Computed values

As0.47Se0.4Ge0.13 glass
functional: r2SCAN+rVV10
remark: a learned potential made the glass
density: 4.481 g/cm^3
Young's modulus of elasticity: 19.914 GPa
average atomic coordination: 2.727
bond length averaged over all bonds: 2.442 Å
formation energy relative to the pure elements: -0.026 eV/atom

zirconium strontium oxynitride glass (Sr/(Zr+Sr) = 0.3, N/(N+O) = 0.2)
functional: r2SCAN+rVV10
remark: a learned potential made the glass
density: 5.130 g/cm^3
Young's modulus of elasticity: 102.876 GPa
average cation coordination number: 6.052
bond length averaged over all bonds: 2.283 Å
formation energy relative to the pure elements: -3.127 eV/atom

Zn3Fe2GeS8 in P-421c
functional: DFT-r2SCAN
density: 3.67 g/cm^3
decomposition energy ΔE_d (compound minus competing phases): 41 meV/atom
cohesive energy E_c: 3.61 eV/atom

Cd6STe5 in P-3m1
functional: DFT-r2SCAN
density: 6.955 g/cm^3
mean nearest-neighbor separation: 2.971 Å
length of lattice vector a: 4.219 Å
lattice parameter c: 20.83 Å
average distance from the Cd site to its 6 nearest neighbors: 2.993 Å

non-crystalline Co0.67B0.12Fe0.11Ta0.1
functional: DFT-r2SCAN
remark: a learned potential made the glass; some cells are partly ordered
density: 9.77 g/cm^3

Heusler CuAuZn2 in Fm-3m
functional: DFT-r2SCAN
density: 11.49 g/cm^3
decomposition energy ΔE_d (compound minus competing phases): 15 meV/atom
cohesive energy E_c: 2.72 eV/atom
density of states at the Fermi energy: 0.23 per eV per atom

Hf-Au-Cu compound HfAuCu in P4/nmm
functional: DFT-r2SCAN
density: 14.50 g/cm^3
mean nearest-neighbor separation: 2.696 Å
length of lattice vector a: 3.437 Å
lattice parameter c: 8.508 Å
average distance from the Au site to its 10 nearest neighbors: 2.873 Å

Ti13Si4B22 in Pmmm
functional: DFT-PBEsol
density: 4.51 g/cm^3
decomposition energy ΔE_d (compound minus competing phases): 34 meV/atom
density of states at the Fermi energy: 0.17 per eV per atom

silicon aluminum oxynitride glass (Al/(Si+Al) = 0.38, N/(N+O) = 0.56)
functional: r2SCAN+rVV10
remark: a learned potential made the glass
density: 2.947 g/cm^3
Young's modulus of elasticity: 185.306 GPa
average cation coordination number: 4.100
bond length averaged over all bonds: 1.763 Å
formation energy relative to the pure elements: -1.916 eV/atom

Ti-Cu compound TiCu3 in Fm-3m, no spin
functional: DFT-r2SCAN
density: 7.86 g/cm^3
cohesive energy E_c: 4.16 eV/atom
density of states at the Fermi energy: 0.68 per eV per atom

MnSiP5 in P-1
functional: DFT-r2SCAN
density: 3.68 g/cm^3
decomposition energy ΔE_d (compound minus competing phases): 69 meV/atom
cohesive energy E_c: 3.78 eV/atom

In3Ga2AlP4Sb2 in Cm
functional: DFT-r2SCAN
density: 4.701 g/cm^3
mean nearest-neighbor separation: 2.477 Å
length of lattice vector a: 21.78 Å
cell parameter along the b axis: 4.168 Å
lattice parameter c: 7.246 Å
lattice angle β of the conventional cell: 109.4 deg

Hf0.8Y0.11Lu0.09O1.9 glass
functional: r2SCAN+rVV10
remark: a learned potential made the glass
density: 8.979 g/cm^3
Young's modulus of elasticity: 141.712 GPa
average cation coordination number: 6.367
bond length averaged over all bonds: 2.137 Å
formation energy relative to the pure elements: -3.765 eV/atom

ordered Mg0.5Hg0.5Se in I-42d
functional: r2SCAN+rVV10
density: 5.80 g/cm^3
decomposition energy ΔE_d (compound minus competing phases): 36 meV/atom
cohesive energy E_c: 2.82 eV/atom

ordered InTe0.5S2.5 in P-1
functional: r2SCAN+rVV10
density: 4.43 g/cm^3
decomposition energy ΔE_d (compound minus competing phases): 29 meV/atom
cohesive energy E_c: 3.35 eV/atom

Hg2As3P in Pc
functional: DFT-r2SCAN
density: 6.91 g/cm^3
cohesive energy E_c: 2.12 eV/atom